| Compound | Space group | Case | Theory | Direction-averaged lattice thermal conductivity κL at 300 K from dispersion-corrected r2SCAN [W/(m K)] | Lowest principal lattice thermal conductivity at 300 K from the phonon Boltzmann equation with r2SCAN force constants [W/(m K)] | Anisotropy factor κ_lat(max)/κ_lat(min) at T = 300 K from the BTE with the r2SCAN meta-GGA | Mean relative spectral width of the phonon modes at 300 K from Boltzmann transport theory at the r²SCAN level [%] | Wigner coherence term as a fraction of the total lattice thermal conductivity at 300 K (r2SCAN, Boltzmann transport) [%] |
|---|---|---|---|---|---|---|---|---|
| Hg1 Mg1 Se2 | I-42d | temperature: 300 | Boltzmann equation in r2SCAN+rVV10 | 0.642 | 0.60 | 1.20 | 5.96 | 18.51 |